| compound | symmetry | method | Curie Weiss temperature [K] |
|---|---|---|---|
| β-lithium vanadyl arsenate | - | r2SCAN+U | -8.8 |
| HgMnI3 | P-1, triclinic | r2SCAN+U+rVV10 | -96 |
| Sr2GdRuO6 | C2/m, monoclinic | r2SCAN | -115 |
| SrTi4O8 | P-1, triclinic | r2SCAN+U | -17 |
| ScAlIrO6 | P-31c | r2SCAN | -472 |
| Hf2Fe | Fd-3m | r2SCAN | 281 |
| K2RaMnV2O8 | P-3m1, trigonal | r2SCAN+U | 8.7 |
| maricite sodium iron phosphate | - | r2SCAN+U | -8.9 |